Simulation summary

MnYCsSe3 (Cmcm) by r²SCAN+rVV10 => avg. Bader vol. (Cs) 37.8 Å³, avg. Bader vol. (Y) 15.1 Å³, avg. Bader vol. (Mn) 14.3 Å³, avg. Bader vol. (Se) 38.0 Å³